First-principles data

ordered W0.5Mo0.5O3 (Amm2), electron carriers by r2SCAN + SOC → Seebeck coefficient α for a doping density of 1e+18/cm³ at 900 K -704 μV/K, Seebeck coefficient α for a doping density of 1e+19/cm³ at 900 K -506 μV/K, Seebeck coefficient α for a doping density of 1e+20/cm³ at 900 K -310 μV/K, Seebeck coefficient α for a doping density of 1e+21/cm³ at 900 K -124 μV/K
TaSbO5 (C2/c), free holes by r2SCAN + SOC → Seebeck coefficient α for a doping density of 1e+18/cm³ at 900 K 754 μV/K, Seebeck coefficient α for a doping density of 1e+19/cm³ at 900 K 556 μV/K, Seebeck coefficient α for a doping density of 1e+20/cm³ at 900 K 360 μV/K, Seebeck coefficient α for a doping density of 1e+21/cm³ at 900 K 182 μV/K
sulvanite-type Cu3NbSe4, electron carriers by r2SCAN + SOC → Seebeck coefficient α for a doping density of 1e+18/cm³ at 900 K -738 μV/K, Seebeck coefficient α for a doping density of 1e+19/cm³ at 900 K -541 μV/K, Seebeck coefficient α for a doping density of 1e+20/cm³ at 900 K -344 μV/K, Seebeck coefficient α for a doping density of 1e+21/cm³ at 900 K -153 μV/K
ordered Mg2Ge0.5Si0.5 (P4/mmm), free holes by r2SCAN + SOC (remark: The undoped crystal's own electrons and holes change the coefficient by 10 μV/K or more up to 10¹⁹ per cm³ at 600 K and up to 10²⁰ at 900 K, and the second set's often at heavier doping and lower temperature too. Those values hang on the gap, and on giving electrons and holes the same relaxation time. r2SCAN usually makes a gap too narrow. HSE06 gives these bands a gap of 0.39 eV) → Seebeck coefficient α for a doping density of 1e+18/cm³ at 900 K 18 μV/K, Seebeck coefficient α for a doping density of 1e+19/cm³ at 900 K 142 μV/K, Seebeck coefficient α for a doping density of 1e+20/cm³ at 900 K 285 μV/K, Seebeck coefficient α for a doping density of 1e+21/cm³ at 900 K 125 μV/K